DFT results

compound, space group, functional, remark, mixing enthalpy with respect to Immm Na6TePo2 and Immm Li6TePo2 [meV per atom]
Na3Li3TePo2, #44, optB86b-vdW, doubtful: it includes the strain energy of another functional's geometry, 42.62